Within r2SCAN, CaPt₂Al₂ (#139) is found to have a volume of 18.7 Å³ per atom. Na6CaI8 (Fm-3m) was studied in r2SCAN+rVV10, where its field gradient Vzz (Na) equals 0.014 ×10²¹ V/m², its field gradient's asymmetry (Na) equals 0.11, its quadrupole coupling size (Na) equals 0.035 MHz, its highest NQR line (Na) equals 0.018 MHz and its field gradient Vzz (Ca) equals 0.00 ×10²¹ V/m². Within PBEsol, Cu₄ZrS₄ (#121) (remark: doubtful) is found to have a mean electron mass of 0.53 electron masses. Within r2SCAN+U+rVV10, Li2SrMnCl8 (P-1) is found to have an energy above hull of 76 meV/atom and a density of 2.60 g/cm³. HgP₂ (#164) was studied in HSE06, where its theoretical least direct gap equals 0.52 eV and its theoretical band gap with spin-orbit coupling equals 0.00 eV. Within r2SCAN+rVV10, Na₂PHS₄ (#31) is found to have an energy of formation of -0.73 eV per atom. Within r2SCAN, LaSc₃Cu₈ (#156) is found to have a mean Bader charge (La) of 1.12 e, a mean Bader charge (Sc) of 1.46 e and a mean Bader charge (Cu) of -0.69 e. Na₃CeY₃Se₈ (#166) was studied in r2SCAN+rVV10, where its electron density of states mass equals 32 m_e, its effective density of conduction states at 300 K equals 4.5e+21 per cm³, its distance to the next conduction band equals 0.17 eV, its hole mass equals 1.5 m_e, its hole density of states mass equals 4.8 m_e and its effective density of valence states at 300 K equals 2.7e+20 per cm³. The O vacancy in Bi₂CuSbO₆ (#14) (Wyck. 4e, frac. coords 0.33 0.72 0.44, defect's lowest-energy growth limit) was studied in r2SCAN with HSE06 band edges (remark: further charges may be stable), where its formation energy with Fermi level at valence band top (charge +2) equals -0.74 eV and its formation energy with Fermi level at valence band top (charge 0) equals 1.52 eV. O on As's site in InGa2As3 (Cc) (site 4a at 0.36 0.41 0.11, in the growth that favours it most) was studied in r2SCAN+rVV10 with HSE06 band edges, where its formation energy with Fermi level in mid gap equals 1.85 eV. Ca₅NpN₅ (#12) was studied in r2SCAN, where its energy above hull equals 11 meV/atom, its cohesive energy equals 4.79 eV/atom, its density equals 4.77 g/cm³ and its formation energy with spin-orbit coupling equals -1.281 eV/atom. NaAcO2 (I41/amd) was studied in r2SCAN, where its volume equals 18.3 Å³ per atom.